DFT results

formula, symmetry, case, method, remark, result
tetragonal Ga4Ru5Mo, P4/mmm, -, DFT (r2SCAN), -, ε′(633 nm) 5.9; imaginary permittivity ε″ at 633 nm 20
Sn2Si5C6Ge, R3m, at 7.5 GPa, DFT-PBEsol, -, density of states within about 0.4 eV of the Fermi energy 0.106 states/eV per atom
monoclinic Rh6Ni5W, C2/m, -, DFT (r2SCAN), -, intraband plasma frequency 4.40 eV; rms band velocity at the Fermi level 2.98 ×10⁵ m/s; ρλ 8.46 ×10⁻¹⁶ Ω m²; lowest Drude plasma frequency 3.76 eV; maximum plasma frequency 4.95 eV; resistivity × MFP along the best axis 6.73 ×10⁻¹⁶ Ω m²
monoclinic RuNdSr2O6, P21/c, -, DFT (r2SCAN), 4f moments left out, largest atomic magnetic moment 1.62 μB; saturation magnetization 0.00 T; ferromagnetic stabilization energy relative to the lowest competing magnetic order -28 meV per magnetic atom